Simulation summary

Nb4GaS8 (F-43m, no. 216); r²SCAN; convex hull distance ΔE_hull: 22 meV atom⁻¹; E_coh: 5.21 eV/atom; crystallographic density Dx: 4.59 g cm⁻³
quartz-type BPO4 (P3121); r²SCAN; convex hull distance ΔE_hull: 27 meV atom⁻¹; E_coh: 5.94 eV/atom; crystallographic density Dx: 3.05 g cm⁻³; vs experimental value: density = 3.05 g/cm³ (high-pressure trigonal, quartz form, experimental density)
Mn2RbBr6 (C2/m, no. 12); r2SCAN+U+rVV10; convex hull distance ΔE_hull: 91 meV atom⁻¹; crystallographic density Dx: 3.64 g cm⁻³
YAgCsBr6 (C2, no. 5); r2SCAN+rVV10; convex hull distance ΔE_hull: 81 meV atom⁻¹; E_coh: 3.39 eV/atom; crystallographic density Dx: 3.86 g cm⁻³